half-Heusler MgPtSb
functional: PET-OMAD, quasi-harmonic to first order, at constant pressure (on a structure that the potential relaxed and DFT didn't)
heat capacity at constant pressure at 300 K by a learned potential: 72.6 J/(mol K)

Hf2Zr3Ir3N (P63/mcm)
functional: a learned potential, quasi-harmonic to first order, at constant pressure, on a structure that the potential relaxed and DFT didn't
heat capacity at constant pressure at 300 K by a learned potential: 211.5 J/(mol K)

Y2Cu2In (P4/mbm)
functional: a learned potential, quasi-harmonic to first order, at constant pressure, on a structure that the potential relaxed and DFT didn't
heat capacity at constant pressure at 300 K by a learned potential: 123.0 J/(mol K)

Nb6SnSb (Pm-3)
functional: PET-OMAD, quasi-harmonic to first order, at constant pressure (on a structure that the potential relaxed and DFT didn't)
heat capacity at constant pressure at 300 K by a learned potential: 192.8 J/(mol K)

BaBiO2I (Cmcm)
functional: PET-OMAD, quasi-harmonic to first order, at constant pressure (on a structure that the potential relaxed and DFT didn't)
heat capacity at constant pressure at 300 K by a learned potential: 115.5 J/(mol K)

Cr3Ti2CN4 (R-3m)
functional: PET-OMat, quasi-harmonic to first order, at constant pressure (on a structure that the potential relaxed and DFT didn't)
heat capacity at constant pressure at 300 K by a learned potential: 193 J/(mol K)

Ca3MgSi2O8 (P21/c)
functional: a learned potential, quasi-harmonic to first order, at constant pressure, on a structure that the potential relaxed and DFT didn't
heat capacity at constant pressure at 300 K by a learned potential: 251 J/(mol K)
lab value: heat capacity 60.291 cal/(mol K) (merwinite, 298 K)

Mo3Te2Br2 (R3)
functional: a learned potential, quasi-harmonic to first order, at constant pressure, on a structure that the potential relaxed and DFT didn't
heat capacity at constant pressure at 300 K by a learned potential: 164.5 J/(mol K)

Ce4Rh3 (I-43d)
functional: a learned potential, quasi-harmonic to first order, at constant pressure, on a structure that the potential relaxed and DFT didn't
heat capacity at constant pressure at 300 K by a learned potential: 173.6 J/(mol K)

Cs2Mo3As3 (P-6m2)
functional: a learned potential, quasi-harmonic to first order, at constant pressure, on a structure that the potential relaxed and DFT didn't
heat capacity at constant pressure at 300 K by a learned potential: 193.6 J/(mol K)

BaAgP (P63/mmc)
functional: a learned potential, quasi-harmonic to first order, at constant pressure, on a structure that the potential relaxed and DFT didn't
heat capacity at constant pressure at 300 K by a learned potential: 73.2 J/(mol K)

columbite-type ZnV2O6
functional: a learned potential, quasi-harmonic to first order, at constant pressure, on a structure that the potential relaxed and DFT didn't
heat capacity at constant pressure at 300 K by a learned potential: 165.6 J/(mol K)

Sm3Er3Tl2 (Im-3m)
functional: a learned potential, quasi-harmonic to first order, at constant pressure, on a structure that the potential relaxed and DFT didn't
heat capacity at constant pressure at 300 K by a learned potential: 200.8 J/(mol K)

Nb3SnB4 (P-6m2)
functional: PET-OMAD, quasi-harmonic to first order, at constant pressure (on a structure that the potential relaxed and DFT didn't)
heat capacity at constant pressure at 300 K by a learned potential: 150.4 J/(mol K)

Zr3Nb2Si3C (P63/mcm)
functional: a learned potential, quasi-harmonic to first order, at constant pressure, on a structure that the potential relaxed and DFT didn't
heat capacity at constant pressure at 300 K by a learned potential: 194.4 J/(mol K)

NdNi4As3 (P4/mmm)
functional: a learned potential, quasi-harmonic to first order, at constant pressure, on a structure that the potential relaxed and DFT didn't
heat capacity at constant pressure at 300 K by a learned potential: 193.6 J/(mol K)

Ho2AlSi2 (P4/mbm)
functional: a learned potential, quasi-harmonic to first order, at constant pressure, on a structure that the potential relaxed and DFT didn't
heat capacity at constant pressure at 300 K by a learned potential: 115.5 J/(mol K)

MgRh5Zn2B2 (P4/mbm)
functional: a learned potential, quasi-harmonic to first order, at constant pressure, on a structure that the potential relaxed and DFT didn't
heat capacity at constant pressure at 300 K by a learned potential: 223 J/(mol K)

La2VRu3Si4 (C222)
functional: a learned potential, quasi-harmonic to first order, at constant pressure, on a structure that the potential relaxed and DFT didn't
heat capacity at constant pressure at 300 K by a learned potential: 225 J/(mol K)

Nd4N3H (Pm-3m)
functional: a learned potential, quasi-harmonic to first order, at constant pressure, on a structure that the potential relaxed and DFT didn't
heat capacity at constant pressure at 300 K by a learned potential: 170.4 J/(mol K)

Li2RhBi (F-43m)
functional: a learned potential, quasi-harmonic to first order, at constant pressure, on a structure that the potential relaxed and DFT didn't
heat capacity at constant pressure at 300 K by a learned potential: 92.0 J/(mol K)

Ti2PbC MAX phase
functional: a learned potential, quasi-harmonic to first order, at constant pressure, on a structure that the potential relaxed and DFT didn't
heat capacity at constant pressure at 300 K by a learned potential: 82.8 J/(mol K)

CaPt4Ge12 (Im-3)
functional: a learned potential, quasi-harmonic to first order, at constant pressure, on a structure that the potential relaxed and DFT didn't
heat capacity at constant pressure at 300 K by a learned potential: 410 J/(mol K)

LiCuGa (P-3m1)
functional: a learned potential, quasi-harmonic to first order, at constant pressure, on a structure that the potential relaxed and DFT didn't
heat capacity at constant pressure at 300 K by a learned potential: 69.9 J/(mol K)

RbKPtC2 (P21/m)
functional: a learned potential, quasi-harmonic to first order, at constant pressure, on a structure that the potential relaxed and DFT didn't
heat capacity at constant pressure at 300 K by a learned potential: 105.5 J/(mol K)

NbIr3 (Pm-3m)
functional: PET-OMAD, quasi-harmonic to first order, at constant pressure (on a structure that the potential relaxed and DFT didn't)
heat capacity at constant pressure at 300 K by a learned potential: 96.4 J/(mol K)

Mg2CdF6 (P-31m)
functional: a learned potential, quasi-harmonic to first order, at constant pressure, on a structure that the potential relaxed and DFT didn't
heat capacity at constant pressure at 300 K by a learned potential: 187.2 J/(mol K)

Li3Ni2Cu3 (P-62m)
functional: PET-OMat, quasi-harmonic to first order, at constant pressure (on a structure that the potential relaxed and DFT didn't)
heat capacity at constant pressure at 300 K by a learned potential: 184.0 J/(mol K)

LiDyPdBi (F-43m)
functional: a learned potential, quasi-harmonic to first order, at constant pressure, on a structure that the potential relaxed and DFT didn't
heat capacity at constant pressure at 300 K by a learned potential: 100.0 J/(mol K)

AlSiCN (P3m1)
functional: a learned potential, quasi-harmonic to first order, at constant pressure, on a structure that the potential relaxed and DFT didn't
heat capacity at constant pressure at 300 K by a learned potential: 56.8 J/(mol K)

Nd3Eu3B5O15 (P63mc)
functional: a learned potential, quasi-harmonic to first order, at constant pressure, on a structure that the potential relaxed and DFT didn't
heat capacity at constant pressure at 300 K by a learned potential: 447 J/(mol K)

Y2S3 (R-3c)
functional: PET-OMat, quasi-harmonic to first order, at constant pressure (on a structure that the potential relaxed and DFT didn't)
heat capacity at constant pressure at 300 K by a learned potential: 117.0 J/(mol K)